Calculated properties

When NbO2 [C2/m] is calculated with r²SCAN + SOC (remark: The undoped crystal's own electrons and holes change the coefficient by 10 μV/K or more up to 10²¹ per cm³ at 300 K, up to 10²¹ at 600 K and up to 10²¹ at 900 K, and the second set's often at heavier doping and lower temperature too. Those values, of which some even have their sign reversed, hang on the overlap, and on giving electrons and holes the same relaxation time. r2SCAN can close a real gap. HSE06 gives these bands a gap of 0.33 eV), the σ/τ (undoped, 300 K) is 4.5 ×10¹⁸ per Ω m s, the σ/τ (undoped, 600 K) is 9.2 ×10¹⁸ per Ω m s and the σ/τ (undoped, 900 K) is 13 ×10¹⁸ per Ω m s.
When BeZnGe2As4 [I-4] is calculated with r²SCAN + SOC (remark: The undoped crystal's own electrons and holes change the coefficient by 10 μV/K or more up to 10¹⁸ per cm³ at 900 K, and the second set's often at heavier doping and lower temperature too. Those values hang on the gap, and on giving electrons and holes the same relaxation time. r2SCAN usually makes a gap too narrow. HSE06 gives these bands a gap of 1.20 eV), the σ/τ (undoped, 600 K) is 0.0016 ×10¹⁸ per Ω m s and the σ/τ (undoped, 900 K) is 0.048 ×10¹⁸ per Ω m s.
When BaSnS3 [Pnma] is calculated with r²SCAN + SOC (remark: The undoped crystal's own electrons and holes change the coefficient by 10 μV/K or more up to 10¹⁸ per cm³ at 900 K, and the second set's often at heavier doping and lower temperature too. Those values hang on the gap, and on giving electrons and holes the same relaxation time. r2SCAN usually makes a gap too narrow), the σ/τ (undoped, 600 K) is 0.00014 ×10¹⁸ per Ω m s and the σ/τ (undoped, 900 K) is 0.010 ×10¹⁸ per Ω m s.
When orthorhombic Cu2ZnGeS4 is calculated with r²SCAN + SOC (remark: The undoped crystal's own electrons and holes change the coefficient by 10 μV/K or more up to 10¹⁸ per cm³ at 900 K, and the second set's often at heavier doping and lower temperature too. Those values hang on the gap, and on giving electrons and holes the same relaxation time. r2SCAN usually makes a gap too narrow. HSE06 gives these bands a gap of 1.77 eV), the intrinsic a-axis conductivity per unit relaxation time (σ_a/τ) at T = 600 K is 0.00080 ×10¹⁸ per Ω m s, the intrinsic a-axis conductivity per unit relaxation time (σ_a/τ) at T = 900 K is 0.029 ×10¹⁸ per Ω m s, the σ_bb/τ at zero doping and T = 600 K is 0.00047 ×10¹⁸ per Ω m s, the σ_bb/τ at zero doping and T = 900 K is 0.015 ×10¹⁸ per Ω m s, the undoped electrical conductivity over relaxation time along the c axis at 600 K is 0.00060 ×10¹⁸ per Ω m s and the undoped electrical conductivity over relaxation time along the c axis at 900 K is 0.019 ×10¹⁸ per Ω m s.
When CaGe2 [P-3m1] is calculated with HSE06 + SOC, the intrinsic a-axis conductivity per unit relaxation time (σ_a/τ) at T = 300 K is 50 ×10¹⁸ per Ω m s, the intrinsic a-axis conductivity per unit relaxation time (σ_a/τ) at T = 600 K is 49 ×10¹⁸ per Ω m s and the intrinsic a-axis conductivity per unit relaxation time (σ_a/τ) at T = 900 K is 50 ×10¹⁸ per Ω m s.
We ran HSE06 + SOC on Nb2Ir2InSb [I-42d] and found that its intrinsic a-axis conductivity per unit relaxation time (σ_a/τ) at T = 600 K is 0.00041 ×10¹⁸ per Ω m s, its intrinsic a-axis conductivity per unit relaxation time (σ_a/τ) at T = 900 K is 0.020 ×10¹⁸ per Ω m s, its undoped electrical conductivity over relaxation time along the c axis at 600 K is 0.00024 ×10¹⁸ per Ω m s and its undoped electrical conductivity over relaxation time along the c axis at 900 K is 0.012 ×10¹⁸ per Ω m s.
When MgCd4O5 [I-4] is calculated with HSE06 + SOC, the intrinsic a-axis conductivity per unit relaxation time (σ_a/τ) at T = 900 K is 0.00049 ×10¹⁸ per Ω m s and the undoped electrical conductivity over relaxation time along the c axis at 900 K is 0.00049 ×10¹⁸ per Ω m s.
When Cd2Ge2As3P [C2] is calculated with HSE06 + SOC, the σ/τ (undoped, 600 K) is 0.00067 ×10¹⁸ per Ω m s and the σ/τ (undoped, 900 K) is 0.020 ×10¹⁸ per Ω m s.
We ran r²SCAN + SOC on CuSnSbSe3 [P21/m] (remark: The undoped crystal's own electrons and holes change the coefficient by 10 μV/K or more up to 10¹⁹ per cm³ at 600 K and up to 10²⁰ at 900 K, and the second set's often at heavier doping and lower temperature too. Those values, of which some even have their sign reversed, hang on the gap, and on giving electrons and holes the same relaxation time. r2SCAN usually makes a gap too narrow. HSE06 gives these bands a gap of 0.66 eV) and found that its σ/τ (undoped, 300 K) is 0.0015 ×10¹⁸ per Ω m s, its σ/τ (undoped, 600 K) is 0.27 ×10¹⁸ per Ω m s and its σ/τ (undoped, 900 K) is 1.8 ×10¹⁸ per Ω m s.
When α-Na2MgPb is calculated with HSE06 + SOC, the σ/τ (undoped, 300 K) is 17 ×10¹⁸ per Ω m s, the σ/τ (undoped, 600 K) is 18 ×10¹⁸ per Ω m s and the σ/τ (undoped, 900 K) is 21 ×10¹⁸ per Ω m s.
We ran r²SCAN + SOC on MgHg2Cd2Se5 [I-4m2] (remark: The undoped crystal's own electrons and holes change the coefficient by 10 μV/K or more up to 10¹⁸ per cm³ at 600 K and up to 10¹⁹ at 900 K, and the second set's often at heavier doping and lower temperature too. Those values, of which some even have their sign reversed, hang on the gap, and on giving electrons and holes the same relaxation time. r2SCAN usually makes a gap too narrow. HSE06 gives these bands a gap of 0.87 eV) and found that its σ/τ (undoped, 300 K) is 0.00019 ×10¹⁸ per Ω m s, its σ/τ (undoped, 600 K) is 0.046 ×10¹⁸ per Ω m s and its σ/τ (undoped, 900 K) is 0.34 ×10¹⁸ per Ω m s.
When PrPt2 [Fd-3m] is calculated with r²SCAN + SOC (remark: The undoped crystal's own electrons and holes change the coefficient by 10 μV/K or more up to 10²¹ per cm³ at 300 K, up to 10²¹ at 600 K and up to 10²¹ at 900 K, and the second set's often at heavier doping and lower temperature too. Those values hang on the overlap, and on giving electrons and holes the same relaxation time), the σ/τ (undoped, 300 K) is 190 ×10¹⁸ per Ω m s, the σ/τ (undoped, 600 K) is 190 ×10¹⁸ per Ω m s and the σ/τ (undoped, 900 K) is 190 ×10¹⁸ per Ω m s.
When ErAgSn [P63mc] is calculated with r²SCAN + SOC (remark: The undoped crystal's own electrons and holes change the coefficient by 10 μV/K or more up to 10²⁰ per cm³ at 300 K, up to 10²⁰ at 600 K and up to 10²¹ at 900 K, and the second set's often at heavier doping and lower temperature too. Those values, of which some even have their sign reversed, hang on the overlap, and on giving electrons and holes the same relaxation time. r2SCAN can close a real gap. In the DFT code and without spin-orbit coupling, HSE06 gives these bands no gap), the intrinsic a-axis conductivity per unit relaxation time (σ_a/τ) at T = 300 K is 100 ×10¹⁸ per Ω m s, the intrinsic a-axis conductivity per unit relaxation time (σ_a/τ) at T = 600 K is 100 ×10¹⁸ per Ω m s, the intrinsic a-axis conductivity per unit relaxation time (σ_a/τ) at T = 900 K is 100 ×10¹⁸ per Ω m s, the undoped electrical conductivity over relaxation time along the c axis at 300 K is 39 ×10¹⁸ per Ω m s, the undoped electrical conductivity over relaxation time along the c axis at 600 K is 40 ×10¹⁸ per Ω m s and the undoped electrical conductivity over relaxation time along the c axis at 900 K is 42 ×10¹⁸ per Ω m s.
When Sb2AsS2 [C2/m] is calculated with HSE06 + SOC, the electrical conductivity per relaxation time σ/τ of the undoped material in its most conductive direction at 300 K is 2.9e-05 ×10¹⁸ per Ω m s, the electrical conductivity per relaxation time σ/τ of the undoped material in its most conductive direction at 600 K is 0.023 ×10¹⁸ per Ω m s, the electrical conductivity per relaxation time σ/τ of the undoped material in its most conductive direction at 900 K is 0.28 ×10¹⁸ per Ω m s, the relaxation-time-normalized conductivity at 300 K (undoped, second-highest principal value) is 1e-05 ×10¹⁸ per Ω m s, the relaxation-time-normalized conductivity at 600 K (undoped, second-highest principal value) is 0.0077 ×10¹⁸ per Ω m s and the relaxation-time-normalized conductivity at 900 K (undoped, second-highest principal value) is 0.087 ×10¹⁸ per Ω m s.
We ran HSE06 + SOC on Ag2ZnSnTe3S [Cm] and found that its electrical conductivity per relaxation time σ/τ of the undoped material in its most conductive direction at 300 K is 0.00064 ×10¹⁸ per Ω m s, its electrical conductivity per relaxation time σ/τ of the undoped material in its most conductive direction at 600 K is 0.084 ×10¹⁸ per Ω m s, its electrical conductivity per relaxation time σ/τ of the undoped material in its most conductive direction at 900 K is 0.62 ×10¹⁸ per Ω m s, its relaxation-time-normalized conductivity at 300 K (undoped, second-highest principal value) is 0.00030 ×10¹⁸ per Ω m s, its relaxation-time-normalized conductivity at 600 K (undoped, second-highest principal value) is 0.046 ×10¹⁸ per Ω m s and its relaxation-time-normalized conductivity at 900 K (undoped, second-highest principal value) is 0.35 ×10¹⁸ per Ω m s.
We ran HSE06 + SOC on SrCuSbTe3 [P21/m] and found that its electrical conductivity per relaxation time σ/τ of the undoped material in its most conductive direction at 600 K is 0.0043 ×10¹⁸ per Ω m s, its electrical conductivity per relaxation time σ/τ of the undoped material in its most conductive direction at 900 K is 0.11 ×10¹⁸ per Ω m s, its relaxation-time-normalized conductivity at 600 K (undoped, second-highest principal value) is 0.00093 ×10¹⁸ per Ω m s, its relaxation-time-normalized conductivity at 900 K (undoped, second-highest principal value) is 0.024 ×10¹⁸ per Ω m s, its lowest principal conductivity over scattering time at 600 K without doping is 0.00017 ×10¹⁸ per Ω m s and its lowest principal conductivity over scattering time at 900 K without doping is 0.0049 ×10¹⁸ per Ω m s.